First-principles data

DFT-PBEsol gives rhombohedral NiAu2In4 (space group #166) a softest optical mode frequency at q = 0 (negative if unstable) of 55.92 cm-1.